Crystal & Symmetry & System & Theory & Result \\
\hline
half-Heusler ScPdSb & - & - & r2SCAN+rVV10 & crystallographic density D$_{x}$ 7.19 g cm⁻³; energy relative to competing phases -187 meV/atom; cohesion energy 4.96 eV/atom \\
B$_{3}$N$_{2}$As & I-4m2, tetragonal & - & DFT (PBEsol) & computed bandgap 0.65 eV \\
ScOs$_{2}$Si$_{2}$ & I4/mmm, tetragonal & - & r2SCAN meta-GGA & highest zone-centre vibrational wavenumber excluding the longitudinal-optical (LO) shift 495 1/cm; minimum optical vibrational frequency 131 1/cm; in-phase vibration frequency of Sc and its periodic replicas 139 1/cm \\
W$_{2}$CoNi & Pmmm, orthorhombic & - & DFT (PBEsol) & lattice parameter along the a axis 2.635 angstrom; lattice constant b 3.696 angstrom; unit-cell parameter c 5.268 angstrom; crystallographic density D$_{x}$ 15.71 g cm⁻³; avg. NN distance r$_{NN}$ 2.615 angstrom \\
V$_{2}$WC$_{3}$ & P-62c, hexagonal & - & DFT (PBEsol) & average volume per atom 9.5 A^3/atom \\
delafossite-type NdCuO$_{2}$ & - & - & r2SCAN meta-GGA & crystallographic density D$_{x}$ 5.78 g cm⁻³; energy relative to competing phases 37 meV/atom \\
PdInCl7 & C2/m & (001) surface & r2SCAN+rVV10 & valence band maximum below the vacuum level 7.12 eV \\
Y4C7 & P21/c & - & r2SCAN meta-GGA & average volume per atom 14.5 A^3/atom \\
AgYTe$_{2}$ & R3m, rhombohedral & - & r2SCAN+D3 & ΔH$_{f}$ -1.07 eV/atom \\
Co$_{7}$Mn$_{2}$Se$_{8}$ & R3m, rhombohedral & - & r2SCAN meta-GGA & ΔH$_{f}$ -0.33 eV/atom \\
Zr6CuPb & Fm-3m & - & r2SCAN meta-GGA & computed bandgap 0.00 eV \\
Cd3Si13P12Cl10 & P31m & - & r2SCAN+rVV10 & bulk modulus B 27 GPa \\